Computed values

r²SCAN+rVV10 gives Pnnm FeAs2(010) on Fdd2 Ag2O3(010) a work of separation of 4.41 J/m², a shortest distance across of 1.67 Å and an interface dipole of -1.16 eV.

HSE06 with spin–orbit coupling predicts that W2NiB2 in Immm has a undoped conductivity over relaxation time (a, 300 K) of 48 ×10¹⁸ per Ω m s, a undoped conductivity over relaxation time (a, 600 K) of 63 ×10¹⁸ per Ω m s, a undoped conductivity over relaxation time (a, 900 K) of 80 ×10¹⁸ per Ω m s, a undoped conductivity over relaxation time (b, 300 K) of 41 ×10¹⁸ per Ω m s, a undoped conductivity over relaxation time (b, 600 K) of 57 ×10¹⁸ per Ω m s and a undoped conductivity over relaxation time (b, 900 K) of 77 ×10¹⁸ per Ω m s.

r2SCAN gives SnRh5La2B2 in P4/mbm a unscreened plasma energy of free electrons of 4.09 eV, a least unscreened plasma energy over polarisations of 3.05 eV, a lowest plasmon of 12.74 eV, a sunlight absorbed by an opaque piece of 51 %, a daylight through a 10 nm film of 28 % and a width of hyperbolic range of 0.00 eV.

LDA predicts that BaCrF6 in R-3m (+0.5% biaxial strain in the (0001) plane) has a density of states within about 0.2 eV of the Fermi level of 0.925 states/eV per atom, a spin polarisation near the Fermi level of 100 % and a largest spin moment on one atom of 1.857 μB.

r2SCAN predicts that Al4Co5V in P4/mmm (remark: metallic, and in good metals electrons carry most of the heat) has a bulk over shear modulus of 1.66, a longitudinal sound speed of 7.11 km/s, a transverse sound speed of 4.10 km/s, a mean sound speed of 4.56 km/s, a Debye temperature of 600 K and a minimum lattice thermal conductivity of 1.7 W/(m K).

r2SCAN gives LuInO3 in P63cm (remark: signs depend on the cell's orientation) a second-harmonic coefficient (d31) of -0.73 pm/V and a second-harmonic coefficient (d33) of 0.53 pm/V.

r²SCAN+U predicts that double perovskite UNiSr2O6 has a quadrupole coupling size (Ni) of 0.605 MHz and a highest NQR line (Ni) of 0.346 MHz.

r²SCAN+rVV10 gives AlCuNi2 in I4/mmm a resistivity times mean free path, ρλ (in the basal plane) of 14.20 10⁻¹⁶ Ω m², a resistivity times mean free path, ρλ (along c) of 5.995 10⁻¹⁶ Ω m² and an energy relative to the P4/mmm structure of 7.60 meV/atom.

G0W0@r²SCAN gives Rh4SrSi3 in P4/mmm a lifetime of electrons at 2 eV by G0W0 of 8.9 fs, an inelastic mean free path of electrons at 2 eV by G0W0 of 4.3 nm, an inelastic mean free path of electrons at 5 eV by G0W0 of 1.3 nm, a lifetime of holes at 2 eV by G0W0 of 6.3 fs and an inelastic mean free path of holes at 2 eV by G0W0 of 1.7 nm.

MVS gives LaCmBr3Cl3 in P-6 (ε_[11-20] = +1.5%, uniaxial) a largest spin moment on one atom of 6.578 μB.

r2SCAN gives Al3Ag6Mg in P21/m a shear modulus of 26 GPa and a Young's modulus of 72 GPa.

r²SCAN+rVV10 gives a (102)-oriented surface of ordered Mg0.5Cd0.5Te in P-4m2 a surface energy of 0.57 J/m2.

r2SCAN gives NiMnV6 in Pm-3 (remark: metallic, and in good metals electrons carry most of the heat) a bulk over shear modulus of 1.77, a longitudinal sound speed of 6.79 km/s, a transverse sound speed of 3.85 km/s, a mean sound speed of 4.28 km/s, a Debye temperature of 547 K and a minimum lattice thermal conductivity of 1.5 W/(m K).

HSE06 gives a (311)-oriented surface of bismuth disulfide in C2/m (top layer S, then S and Bi, from the bulk band edges) a surface ionization energy of 5.87 eV.

r2SCAN predicts that NaAs in P21/c has an elastic constant (C44) of 17.1 GPa, an elastic constant (C55) of 15.9 GPa, an elastic constant (C66) of 14.4 GPa, an elastic constant (C15) of 4.5 GPa, an elastic constant (C25) of -3.3 GPa and an elastic constant (C35) of -3.9 GPa.

HSE06 predicts that interstitial Zr in reidite (ZrSiO4) in I41/a (remark: further charges may be stable) has a transition level above valence band (+4/+1) of 4.44 eV, a transition level below conduction band (+4/+1) of 1.54 eV, a transition level above valence band (0/-2) of 5.71 eV and a transition level below conduction band (0/-2) of 0.27 eV.